{"formula": "cubic ZrN(100)/tetragonal ZrSiO4(110) stack", "xc": "r2SCAN+rVV10", "remark": "this method failed a lab check: work of separation", "work of separation [J/m²]": 1.15}
{"formula": "hexagonal YbSi2(10-11)/cubic LuMg(100) stack", "xc": "r2SCAN+rVV10", "work of separation [J/m²]": 2.43, "shortest distance across [Å]": 2.73, "contact potential [eV]": 0.84}
{"formula": "hexagonal CdSe(10-10)/rhombohedral BaB2O4(11-20) stack", "xc": "r2SCAN+rVV10", "work of separation [J/m²]": 0.968, "shortest distance across [Å]": 2.26, "interface dipole [eV]": 2.22}
{"formula": "orthorhombic FeSe2(010)/rhombohedral Bi2Se3(0001) stack", "xc": "r2SCAN+rVV10", "work of separation [J/m²]": 0.337, "shortest distance across [Å]": 3.20, "interface dipole [eV]": 0.144}